Computed values

Within r2SCAN+D3(BJ), monoclinic LiSO3F (C2/m) (remark: without LO-TO splitting) is found to have a highest-frequency Γ mode without LO–TO splitting of 1342 cm-1.

A V_Pd× center (next to 4 Se and 2 Te) in monoclinic Pd2TeSe3 (Pc) (vs. pure elements, 24 atoms/cell) was studied in GGA-PBEsol, where its E_f equals 0.89 eV.

BaAg4Se3 (Cmcm) was studied in r²SCAN, where its electron effective mass m* equals 0.21 m0.

Sr2YBiO2Te3 (Cm) was studied in r²SCAN, where its electron effective mass m* equals 0.74 m0.